Calculated properties

crystal; symmetry; method; result
Ca2RhPt2; Immm; r2SCAN; "electric field gradient V_zz at Ca -2.54 ×10²¹ V/m²; EFG asymmetry parameter η at the Ca site 0.23; Ca quadrupolar coupling constant C_Q (absolute value) 2.51 MHz; highest nuclear quadrupole resonance frequency of calcium 0.534 MHz; electric field gradient V_zz at Rh 3.30 ×10²¹ V/m²"
USn2F8; C2/m; r2SCAN+rVV10; "mean net atomic charge of U from Bader analysis 2.87 e; mean net atomic charge of Sn from Bader analysis 1.68 e; mean net atomic charge of F from Bader analysis -0.78 e"